| formula | space group | theory | result |
|---|---|---|---|
| LiGeSbO5 | C2/c | r2SCAN meta-GGA | mean Li Bader volume 3.8 Å³; mean Ge Bader volume 7.5 Å³; mean Sb Bader volume 8.7 Å³; mean O Bader volume 14.7 Å³ |
| Y2Fe12As7 | P-6 | r2SCAN meta-GGA | mean Y Bader volume 14.4 Å³; mean Fe Bader volume 12.2 Å³; mean As Bader volume 19.5 Å³ |
| SrSc(PO4)2 | C2/m | r2SCAN meta-GGA | mean Sr Bader volume 17.6 Å³; mean Sc Bader volume 8.3 Å³; mean P Bader volume 2.8 Å³; mean O Bader volume 16.6 Å³ |
| Ti3CS3 | P2_1/m | r2SCAN meta-GGA | mean Ti Bader volume 8.8 Å³; mean C Bader volume 14.0 Å³; mean S Bader volume 22.1 Å³ |
| Sc2Zr3Ni4 | P2_1/c | r2SCAN meta-GGA | mean Sc Bader volume 11.9 Å³; mean Zr Bader volume 15.8 Å³; mean Ni Bader volume 21.6 Å³ |
| WS8Cl6 | P-1 | r²SCAN+rVV10 | mean W Bader volume 10.8 Å³; mean S Bader volume 24.3 Å³; mean Cl Bader volume 28.5 Å³ |
| SrZnV(PO4)2 | P-1 | r²SCAN+U | mean Sr Bader volume 17.2 Å³; mean Zn Bader volume 9.9 Å³; mean V Bader volume 10.1 Å³; mean P Bader volume 2.8 Å³; mean O Bader volume 14.3 Å³ |
| Nd3SbO7 | Cmcm | r2SCAN meta-GGA | mean Nd Bader volume 16.5 Å³; mean Sb Bader volume 8.9 Å³; mean O Bader volume 14.3 Å³ |
| Sc4MgRh | F-43m | r2SCAN meta-GGA | mean Sc Bader volume 16.9 Å³; mean Mg Bader volume 25.0 Å³; mean Rh Bader volume 36.2 Å³ |
| MoRuRhPt | Pmmm | r2SCAN meta-GGA | mean Mo Bader volume 12.5 Å³; mean Ru Bader volume 14.2 Å³; mean Rh Bader volume 14.2 Å³; mean Pt Bader volume 16.6 Å³ |
| ScAg2 | Cmcm | r2SCAN meta-GGA | mean Sc Bader volume 11.6 Å³; mean Ag Bader volume 22.4 Å³ |
| NiAs-type BeTe | - | r2SCAN meta-GGA | mean Be Bader volume 3.7 Å³; mean Te Bader volume 35.1 Å³ |
| Au2ZnAl | Cm | r2SCAN meta-GGA | mean Au Bader volume 22.5 Å³; mean Zn Bader volume 11.9 Å³; mean Al Bader volume 7.3 Å³ |
| NiRhIr2 | Pmm2 | r2SCAN meta-GGA | mean Ni Bader volume 10.0 Å³; mean Rh Bader volume 13.5 Å³; mean Ir Bader volume 14.7 Å³ |
| Pd6AlSn2 | P-62m | r2SCAN meta-GGA | mean Pd Bader volume 18.0 Å³; mean Al Bader volume 5.6 Å³; mean Sn Bader volume 16.4 Å³ |
| Zr2IrGa8 | P4/mmm | r2SCAN meta-GGA | mean Zr Bader volume 14.9 Å³; mean Ir Bader volume 21.8 Å³; mean Ga Bader volume 17.0 Å³ |
| CsPaAt6 | R-3m | r²SCAN+rVV10 | mean Cs Bader volume 43.0 Å³; mean Pa Bader volume 22.0 Å³; mean At Bader volume 56.7 Å³ |
| MgZrP | P4/nmm | r2SCAN meta-GGA | mean Mg Bader volume 6.7 Å³; mean Zr Bader volume 18.3 Å³; mean P Bader volume 32.3 Å³ |
| SrCa7Co6Fe2O24 | Amm2 | r²SCAN+U | mean Sr Bader volume 14.5 Å³; mean Ca Bader volume 11.3 Å³; mean Co Bader volume 6.9 Å³; mean Fe Bader volume 6.4 Å³; mean O Bader volume 11.7 Å³ |
| La8Ge3SbTe4 | R-3m | r²SCAN+rVV10 | mean La Bader volume 24.4 Å³; mean Ge Bader volume 38.4 Å³; mean Sb Bader volume 42.7 Å³; mean Te Bader volume 43.7 Å³ |
| Mn3GeN | Pm-3m | r2SCAN meta-GGA | mean Mn Bader volume 11.0 Å³; mean Ge Bader volume 21.1 Å³; mean N Bader volume 9.9 Å³ |
| KBaFeF6 | P312 | r²SCAN+U | mean K Bader volume 18.7 Å³; mean Ba Bader volume 27.3 Å³; mean Fe Bader volume 7.3 Å³; mean F Bader volume 17.1 Å³ |
| MnNi2Rh | I-4m2 | r2SCAN meta-GGA | mean Mn Bader volume 10.0 Å³; mean Ni Bader volume 11.3 Å³; mean Rh Bader volume 15.6 Å³ |
| VSbF10 | P-1 | r²SCAN+rVV10 | mean V Bader volume 6.0 Å³; mean Sb Bader volume 8.3 Å³; mean F Bader volume 14.7 Å³ |
| Nd7Pt3 | P63mc | r2SCAN meta-GGA | mean Nd Bader volume 26.8 Å³; mean Pt Bader volume 34.1 Å³ |
| Zn2Sn | Cmcm | r2SCAN meta-GGA | mean Zn Bader volume 15.9 Å³; mean Sn Bader volume 24.2 Å³ |
| Sc4Zr2In3N3 | C2/c | r2SCAN meta-GGA | mean Sc Bader volume 11.0 Å³; mean Zr Bader volume 15.4 Å³; mean In Bader volume 30.2 Å³; mean N Bader volume 14.1 Å³ |
| Al3O4F | Cc | r2SCAN meta-GGA | mean Al Bader volume 3.2 Å³; mean O Bader volume 12.6 Å³; mean F Bader volume 11.6 Å³ |
| La5In2Sn2 | Cmce | r2SCAN meta-GGA | mean La Bader volume 27.3 Å³; mean In Bader volume 44.3 Å³; mean Sn Bader volume 39.8 Å³ |
| La2MgNi3P4 | P-4m2 | r2SCAN meta-GGA | mean La Bader volume 20.1 Å³; mean Mg Bader volume 5.5 Å³; mean Ni Bader volume 13.0 Å³; mean P Bader volume 20.2 Å³ |
| Mn2Pd6Sb | C2/m | r2SCAN meta-GGA | mean Mn Bader volume 11.1 Å³; mean Pd Bader volume 16.6 Å³; mean Sb Bader volume 18.3 Å³ |
| CuAg5 | Cm | r2SCAN meta-GGA | mean Cu Bader volume 13.4 Å³; mean Ag Bader volume 17.0 Å³ |